Simulation summary

HSE06 hybrid DFT run on BaZnO2 in P3121 finished: total spin moment = 0.00 μB/formula unit